First-principles data

FeHf5Te3 in Pnma
functional: r2SCAN meta-GGA
energy above hull: 32 meV/atom
cohesive energy: 5.40 eV/atom
states at Fermi level: 0.51 per eV per atom
unenhanced Sommerfeld coefficient: 10.80 mJ/(mol K²)
density: 9.96 g/cm³
formation energy with spin-orbit coupling: -0.591 eV/atom

NbAu2 in I4/mmm
functional: r2SCAN meta-GGA
energy above hull: 22 meV/atom
cohesive energy: 4.57 eV/atom
states at Fermi level: 0.61 per eV per atom
unenhanced Sommerfeld coefficient: 4.32 mJ/(mol K²)
density: 15.43 g/cm³
formation energy with spin-orbit coupling: -0.173 eV/atom

ZrTa in P4/nmm
functional: r2SCAN meta-GGA
energy above hull: 101 meV/atom
cohesive energy: 6.73 eV/atom
states at Fermi level: 1.23 per eV per atom
unenhanced Sommerfeld coefficient: 5.82 mJ/(mol K²)
density: 10.98 g/cm³
formation energy with spin-orbit coupling: 0.096 eV/atom

Ni3Rh3Ga in R-3
functional: r2SCAN meta-GGA
energy above hull: 95 meV/atom
cohesive energy: 4.87 eV/atom
states at Fermi level: 0.96 per eV per atom
unenhanced Sommerfeld coefficient: 15.82 mJ/(mol K²)
density: 10.5 g/cm³

MnPd4Al3 in R-3m
functional: r2SCAN meta-GGA
energy above hull: 19 meV/atom
cohesive energy: 4.61 eV/atom
states at Fermi level: 0.32 per eV per atom
unenhanced Sommerfeld coefficient: 6.08 mJ/(mol K²)
density: 8.10 g/cm³

CuIrO4 in Cmmm
functional: r2SCAN meta-GGA
energy above hull: 21 meV/atom
cohesive energy: 4.47 eV/atom
states at Fermi level: 0.40 per eV per atom
unenhanced Sommerfeld coefficient: 5.70 mJ/(mol K²)
density: 8.66 g/cm³
formation energy with spin-orbit coupling: -0.759 eV/atom

Fe4Co2GeSi in P-4m2
functional: r2SCAN meta-GGA
energy above hull: 49 meV/atom
cohesive energy: 4.78 eV/atom
states at Fermi level: 0.65 per eV per atom
unenhanced Sommerfeld coefficient: 12.24 mJ/(mol K²)
density: 8.23 g/cm³

Y2MgIr4Sn3 in P-4m2
functional: r2SCAN meta-GGA
energy above hull: 120 meV/atom
cohesive energy: 5.41 eV/atom
states at Fermi level: 0.50 per eV per atom
unenhanced Sommerfeld coefficient: 11.9 mJ/(mol K²)
density: 10.74 g/cm³
formation energy with spin-orbit coupling: -0.567 eV/atom

ordered BaMg0.5Zn0.5 in P4/mmm
functional: r2SCAN meta-GGA
energy above hull: 66 meV/atom
cohesive energy: 1.89 eV/atom
states at Fermi level: 0.74 per eV per atom
unenhanced Sommerfeld coefficient: 3.50 mJ/(mol K²)
density: 3.99 g/cm³

Sc4GeAs2Se in P2/m
functional: r2SCAN meta-GGA
energy above hull: 15 meV/atom
cohesive energy: 5.04 eV/atom
states at Fermi level: 0.15 per eV per atom
unenhanced Sommerfeld coefficient: 2.88 mJ/(mol K²)
density: 4.84 g/cm³

CdFeSnO4 in Imma
functional: r2SCAN+U
energy above hull: 1 meV/atom
states at Fermi level: 0.04 per eV per atom
unenhanced Sommerfeld coefficient: 0.70 mJ/(mol K²)
density: 6.38 g/cm³
formation energy with spin-orbit coupling: -1.652 eV/atom

ZrIn5 in P4/mmm
functional: r2SCAN meta-GGA
energy above hull: 154 meV/atom
cohesive energy: 3.04 eV/atom
states at Fermi level: 0.50 per eV per atom
unenhanced Sommerfeld coefficient: 7.02 mJ/(mol K²)
density: 7.37 g/cm³

Ti2BiS in R3m
functional: r2SCAN meta-GGA
energy above hull: 107 meV/atom
cohesive energy: 4.49 eV/atom
states at Fermi level: 0.76 per eV per atom
unenhanced Sommerfeld coefficient: 7.16 mJ/(mol K²)
density: 7.53 g/cm³
formation energy with spin-orbit coupling: -0.822 eV/atom

MoOF2 in Immm
functional: r2SCAN+U+rVV10
energy above hull: 86 meV/atom
states at Fermi level: 0.10 per eV per atom
unenhanced Sommerfeld coefficient: 0.96 mJ/(mol K²)
density: 4.81 g/cm³

La2Ir5Zn5 in Pmmm
functional: r2SCAN meta-GGA
energy above hull: 26 meV/atom
cohesive energy: 4.77 eV/atom
states at Fermi level: 0.57 per eV per atom
unenhanced Sommerfeld coefficient: 16.2 mJ/(mol K²)
density: 12.51 g/cm³
formation energy with spin-orbit coupling: -0.532 eV/atom

Pd15Sn4Bi in P4/mmm
functional: r2SCAN meta-GGA
energy above hull: 0.0 meV/atom
cohesive energy: 4.29 eV/atom
states at Fermi level: 0.18 per eV per atom
unenhanced Sommerfeld coefficient: 8.4 mJ/(mol K²)
density: 11.64 g/cm³
formation energy with spin-orbit coupling: -0.432 eV/atom

Sc2RhIn8 in P4/mmm
functional: r2SCAN meta-GGA
energy above hull: 0.0 meV/atom
cohesive energy: 3.41 eV/atom
states at Fermi level: 0.35 per eV per atom
unenhanced Sommerfeld coefficient: 9.1 mJ/(mol K²)
density: 7.59 g/cm³

Hf3Mn2Al6 in Pmmn
functional: r2SCAN meta-GGA
energy above hull: 60 meV/atom
cohesive energy: 4.69 eV/atom
states at Fermi level: 0.42 per eV per atom
unenhanced Sommerfeld coefficient: 11.0 mJ/(mol K²)
density: 7.29 g/cm³
formation energy with spin-orbit coupling: -0.407 eV/atom

Sr3Ir2Ga3 in Cmcm
functional: r2SCAN meta-GGA
energy above hull: 21 meV/atom
cohesive energy: 4.08 eV/atom
states at Fermi level: 0.62 per eV per atom
unenhanced Sommerfeld coefficient: 11.60 mJ/(mol K²)
density: 7.30 g/cm³
formation energy with spin-orbit coupling: -0.553 eV/atom

AuSn2 in Pbca
functional: r2SCAN meta-GGA
energy above hull: 8 meV/atom
cohesive energy: 3.40 eV/atom
states at Fermi level: 0.32 per eV per atom
unenhanced Sommerfeld coefficient: 2.28 mJ/(mol K²)
density: 9.75 g/cm³
formation energy with spin-orbit coupling: -0.102 eV/atom
observed: density 10.07 g/cm³ (ε, orthorhombic), formation enthalpy -10.14 kcal/mol (298.15 K)

MgNiPdZn in I-4m2
functional: r2SCAN meta-GGA
energy above hull: 90 meV/atom
cohesive energy: 3.38 eV/atom
states at Fermi level: 0.24 per eV per atom
unenhanced Sommerfeld coefficient: 2.28 mJ/(mol K²)
density: 7.76 g/cm³

La2Pd4Ga3Al in P-4m2
functional: r2SCAN meta-GGA
energy above hull: 11 meV/atom
cohesive energy: 4.51 eV/atom
states at Fermi level: 0.68 per eV per atom
unenhanced Sommerfeld coefficient: 16.1 mJ/(mol K²)
density: 7.95 g/cm³

Sc2Nb3Ge3 in Amm2
functional: r2SCAN meta-GGA
energy above hull: 17 meV/atom
cohesive energy: 5.58 eV/atom
states at Fermi level: 0.45 per eV per atom
unenhanced Sommerfeld coefficient: 8.48 mJ/(mol K²)
density: 6.77 g/cm³

Sr6Pt2In in Immm
functional: r2SCAN meta-GGA
energy above hull: 51 meV/atom
cohesive energy: 3.31 eV/atom
states at Fermi level: 0.59 per eV per atom
unenhanced Sommerfeld coefficient: 12.51 mJ/(mol K²)
density: 5.49 g/cm³
formation energy with spin-orbit coupling: -0.561 eV/atom